Calculated properties

CaO(100)/CaWO₄(001); r2SCAN+rVV10; work of interfacial separation: 0.516 J m⁻²; minimum distance across the interface d_min: 2.33 Å; dipole potential step across the interface: -1.39 eV
rhombohedral Pd₂PtBi₄ in R3̄m, No. 166; r2SCAN; ρλ product along the least favorable axis: 14.2 ×10⁻¹⁶ Ω m²
tetragonal BaPd₂O₄ in I4₁/a, No. 88; r2SCAN; bulk modulus B: 98 GPa
3R-NbS₂; LDA; formation energy per atom: -1.25 eV/atom; vs lab value: NbS2 (phase not stated): formation enthalpy -356 kJ/mol (298.15 K)
Ti2TaAuC in P4/mmm; r2SCAN; ⟨V_Bader⟩(Ti): 10.0 Å^3; ⟨V_Bader⟩(Ta): 14.6 Å^3; ⟨V_Bader⟩(Au): 27.2 Å^3; ⟨V_Bader⟩(C): 12.3 Å^3
monoclinic Sc₂HfZrN₄ in P2/m, No. 10; r2SCAN; imaginary part of the dielectric constant due to interband transitions at 0.5 eV: 1.6; imaginary part of the dielectric constant due to interband transitions at 0.75 eV: 1.9; imaginary part of the dielectric constant due to interband transitions at 1 eV: 1.8; imaginary part of the dielectric constant due to interband transitions at 1.25 eV: 1.2; imaginary part of the dielectric constant due to interband transitions at 1.5 eV: 0.82; imaginary part of the dielectric constant due to interband transitions at 2 eV: 0.37
Y3HfP4 in Cmmm; r2SCAN; ħω_p (intraband, unscreened): 4.17 eV; position of the lowest plasmon resonance: 1.07 eV; width of the transparency window above the plasmon: 0.00 eV; solar absorptance of an opaque sample: 60 %; visible light transmittance of a 10 nm film: 40 %; hyperbolic window width: 0.00 eV
trigonal AcCoRhO₆ in P312, No. 149; r2SCAN+U; separation of the two highest valence bands in the VBM spin channel: 0.09 eV